Calculated properties

Q: What does r2SCAN give for NiGeSi₂P₄ in I4̄2m, #121?
A: The net magnetic moment is 0.00 μB per formula unit.

Task: estimate the PBE result for Gd₆S₁₁ in C2, #5.
Answer: magnetic moment 0.00 μB/formula unit

Task: estimate the r2SCAN result for PaTlO₃ in Pm3̄m, #221.
Answer: magnetic moment 0.00 μB/formula unit

Task: estimate the r2SCAN result for VCu₃Se₄ in Fmm2, #42.
Answer: total magnetic moment 0.00 μB/formula unit